Q: What does r2SCAN give for trigonal terbium aluminum silicide TbAl2Si2 in P-3m1 (remark: 4f moments left out)?
A: The net moment per formula unit is 0.00 μB.

Q: What does r²SCAN+rVV10 give for tetragonal Tl4SnTe2Se in I4/mcm?
A: The net moment per formula unit is 0.00 μB.

Q: What does r²SCAN+U give for monoclinic strontium cobalt oxide Sr3Co2O6 in C2/m?
A: The net moment per formula unit is 0.00 μB.

Task: estimate the rMGGAC result for trigonal W2VS4Te2 in P3m1 (remark: another spin order may be lower).
Answer: net moment per formula unit 1.00 μB

Task: estimate the r2SCAN result for trigonal LaMnSbO6 in P-31c.
Answer: net moment per formula unit 0.00 μB

Task: estimate the SCAN+rVV10 result for UPdAs2 in P4/nmm (remark: another spin order may be lower).
Answer: net moment per formula unit 1.46 μB

Task: estimate the HSE12 result for Gd2S3 in Pnma (remark: other calculations of this phase find no net moment).
Answer: net moment per formula unit 14.0 μB

Q: What does r2SCAN give for tetragonal rubidium potassium zinc fluoride Rb2KZnF6 in I4/m?
A: The net moment per formula unit is 1.0 μB.

Task: estimate the r2SCAN result for monoclinic barium tantalum oxide Ba3TaO6 in C2/m (remark: the magnetic order is undecided).
Answer: net moment per formula unit 1.0 μB

Q: What does r2SCAN give for FeNi3B4 in Amm2 (remark: another spin order may be lower)?
A: The net moment per formula unit is 1.44 μB.

Q: What does HSE06 give for rhombohedral CsCd(NO2)3 in R3?
A: The net moment per formula unit is 0.00 μB.

Q: What does PBEsol give for tetragonal Cr-Al compound Cr3Al4 in I4/mmm (remark: other calculations of this phase find no net moment)?
A: The net moment per formula unit is 1.89 μB.

Task: estimate the HSE06+D3 result for triclinic Li3(CO3)(OH) in P-1.
Answer: net moment per formula unit 0.00 μB

Task: estimate the r2SCAN result for tetragonal Hf3Ti2SiO12 in I4_1/a.
Answer: net moment per formula unit 0.00 μB

Q: What does r²SCANh give for rhombohedral Hf12N15H in R3?
A: The net moment per formula unit is 0.00 μB.

Task: estimate the r2SCAN result for β-Li3N.
Answer: net moment per formula unit 0.00 μB